r2SCANh run on CsRbLiDyBr6 [Pmmm] (remark: another spin order may be lower) finished: net magnetic moment = 5.0 μB/formula unit
r²SCAN run on TlPbBiF6 [P3] finished: magnetic moment per formula unit = 0.00 μB
r2SCAN+rVV10 run on NbHSe2 [R3m] finished: net moment = 0.00 μB/formula unit
r²SCAN run on Mn4Fe2PtNi3 [P4mm] (remark: doubtful: it relaxed to a cell whose proportions differ from the given one's by over 8%; another spin order may be lower) finished: total spin moment = 23.41 μB/formula unit
r2SCAN+rVV10 run on HgCd3Se4 [P63mc] finished: total spin moment = 0.00 μB/formula unit
r²SCAN run on Y6WO12 [R-3] finished: magnetic moment = 0.00 μB per formula unit
r²SCAN run on H4NiO2Br2 [C2/m] (remark: another spin order may be lower) finished: total magnetization = 2.00 μB per formula unit
rev-vdW-DF2 run on Li2Co3F8 [R-3m] (remark: another spin order may be lower) finished: net moment = 9.00 μB/formula unit
r²SCAN run on ThPtP [P-6m2] finished: total magnetic moment = 0.00 μB/formula unit
r²SCAN run on LaOsIrP2 [P4/nmm] finished: total spin moment per formula unit = 0.00 μB
r²SCAN run on Ba6La2Al4O15 [Cc] finished: net magnetic moment = 0.00 μB per formula unit
GGA-PBE run on FeHf(BO3)2 [R-3] finished: net moment per formula unit = 4.0 μB
PBE+D4+U run on BaEuO2 [P4/mmm] (remark: another spin order may be lower) finished: magnetic moment = 7.0 μB/formula unit
r²SCAN run on Zn2Mn3Si5N10 [Cm] finished: net magnetic moment = 0.00 μB per formula unit
r²SCAN run on Na2CuF5 [Imm2] finished: magnetic moment = 0.00 μB per formula unit
r²SCAN run on BaAlBO4 [I-4] finished: total spin moment per formula unit = 0.00 μB